DFT results

AlSb(110)/ZnTe(110) stack
functional: r²SCAN+rVV10
remark: this method missed its lab check
conduction band offset (AlSb relative to ZnTe): 0.10 eV